Experiment gives Tb3Fe5O12 (Ia-3d) a saturation moment per atom of 0.91 μB (garnet, saturation moment at 0 K).
Task: estimate the rVV10 result for terbium iron garnet (Tb₃Fe₅O₁₂) (remark: 4f moments left out).
Answer: net magnetic moment 0.2 μB/atom

Q: What does r2SCAN with HSE06 band edges give for Si substituting for N in magnesium imide in P6/m, No. 175 (on the crystallographic 6k site with (x, y, z) = (0.08, 0.35, 0.5)) (remark: further charges may be stable)?
A: The transition level above valence band (+3/+1) is 1.72 eV, the transition level below conduction band (+3/+1) is 1.79 eV, the transition level above valence band (+1/0) is 1.89 eV, the transition level below conduction band (+1/0) is 1.62 eV, the transition level above valence band (0/-1) is 2.85 eV and the transition level below conduction band (0/-1) is 0.66 eV.